Compound & Symmetry & Case & Theory & Remark & CBM effective mass [m_e] \\
\hline
brownmillerite In2Ba2O5 & - & -1% uniaxial deformation along [010] & DFT-r2SCAN & - & 0.28 \\
CdAl2O4 & P-42m & - & TASK & - & 0.42 \\
FeYB2O6 & R-3 & - & DFT-r2SCAN & not the ground state & 3.42 \\
C7H5IO2 & P21 & at 3 GPa & vdW-DF & doubtful & 3.93 \\
AgBaP & P-6m2 & - & r2SCAN+rVV10 & - & 1.40 \\
Ge2N2O & Cmc21 & +2% uniaxial deformation along [010] & DFT (LDA) & - & 0.32 \\
Hg2MgS3 & Imm2 & - & r2SCAN+rVV10 & - & 0.14 \\
NiBaF6 & R-3m & - & DFT-PBEsol & doubtful & 2.02 \\
Mn3Ca2O8 & C2/m & - & r2SCAN+U & - & 2.00 \\
C3H4N4 & P-1 & - & r2SCAN+rVV10 & - & 6.00 \\
Pb5S2SeTe2 & I4mm & ε_biax = +1% in the (110) plane & AK13 & - & 0.47 \\
LuYH2O2S2 & Pm & ε_biax = +2.4% in the (001) plane & DFT-r2SCAN & - & 1.37 \\
PdCs2PoO6 & P-3m1 & - & DFT-r2SCAN & - & 3.50 \\
PdIBr4 & P-1 & - & r2SCAN+rVV10 & - & 1.70 \\
Ta4Os2NiPdSn4 & I-4 & - & HSEsol & - & 0.58 \\
ordered Hg0.5Zn0.5S & Cm & - & BEEF-vdW & - & 0.08 \\
MnLaBaO4 & Pnma & - & r2SCAN+U & - & 16.00 \\
Al2AuAgO4 & P-6m2 & - & PBEsol+D3(BJ) & - & 0.53 \\
GaCd2LiS4 & I-4 & biaxially strained by +4.5% in the (001) plane, cell otherwise fixed & mBEEF & - & 0.25 \\
BiCa3P & R-3c & - & r2SCAN+rVV10 & - & 0.18 \\
Fr3IrH6 & Fm-3m & - & DFT-r2SCAN & - & 0.60 \\
RuMn2C6As6 & P-31m & - & WC & not the ground state & 0.55 \\
ZnMg2O3 & I4/mmm & biaxially strained by +1% in the (100) plane, cell otherwise fixed & DFT (LDA) & - & 0.28 \\
La2MgWO6 & P-1 & - & r2SCAN+U & - & 5.00 \\